Calculated properties

## Li2AuAlP2 (Ibam)
r2SCAN+rVV10 results
formation energy: -0.55 eV per atom